First-principles data

r2SCAN run on amorphous 19.9Al2O3–39.7ZrO2–17.1La2O3–23.3HfO2 (mol%) (remark: a learned potential made the glass) finished: static relative permittivity ε_r = 20.258
r2SCAN run on MgHfPtCu (#216) finished: lightness in the CIE L*a*b* color space = 68, CIELAB a* = 8, colour coordinate b* = -2, C* value in CIELAB color space = 9
r2SCAN+rVV10 run on Se5S (#13), temperature: 300 finished: c-axis lattice thermal conductivity at 300 K from the Boltzmann transport equation with r2SCAN = 0.40 W/mK
r2SCAN run on NiMn2O6 (#162) finished: Curie temp. = 657 K, mean-field critical temperature = 770 K, paramagnetic Curie temperature θ_p = -271 K, energy width of the spin-wave spectrum = 193 meV
r2SCAN+U run on CsBa2Fe2F11 (I4/mmm) finished: modulus of the barium nuclear quadrupole coupling e²Qq/h = 8.95 MHz, highest zero-field quadrupole resonance frequency of the Ba nuclei = 4.48 MHz, electric field gradient (EFG) V_zz at iron nuclei = 1.88 ×10²¹ V/m², Fe quadrupolar asymmetry parameter η_Q = 0.00
r2SCAN with HSE06 band edges run on interface between NbPd3 and β-Ga2O3 (010) (remark: this method failed its lab check) finished: n-type Schottky barrier = 0.32 eV, p-type Schottky barrier = 3.87 eV
r2SCAN run on NdNiAl (P-62m), (10-10) surface, ending in Nd over Ni finished: isotropic part of the surface stress tensor (positive for tension) = 1.0 N/m
r2SCAN run on NiAlS2 (I212121), at 300 K finished: phonon frequency below which 50% of the heat is carried = 45 cm⁻¹, phonon frequency below which 90% of the heat is carried = 114 cm⁻¹
TASK run on Sn2Cd2SSe3 (R3m) finished: CBM effective mass = 0.18 mₑ
HSE06+SOC run on Ca2MgMoO6 (P21/c), holes (remark: The holes are so heavy that they may hop rather than move in bands, which the calculation assumes) finished: Seebeck coefficient at 300 K and a carrier concentration of 1e+18 cm⁻³ = 774 μV K⁻¹, Seebeck coefficient at 300 K and a carrier concentration of 1e+19 cm⁻³ = 576 μV K⁻¹, Seebeck coefficient at 300 K and a carrier concentration of 1e+20 cm⁻³ = 380 μV K⁻¹, Seebeck coefficient at 300 K and a carrier concentration of 1e+21 cm⁻³ = 198 μV K⁻¹
r2SCAN+rVV10 run on GeTe2 (#122) finished: average linear TEC at T = 1000 K = 9.9 10⁻⁶/K, average linear TEC at T = 1300 K = 9.9 10⁻⁶/K
r2SCAN+rVV10 shifted to the HSE06 gap run on BiSbTe3 (#11) finished: refractive index in the long-wavelength limit = 4.78, optical permittivity ε_opt = 22.9, index of refraction at 589 nm = 5.59, birefringence in the long-wavelength limit = 0.530, double refraction for 589 nm light = 1.197, E_onset (direct absorption, α = 1/μm) = 1.03 eV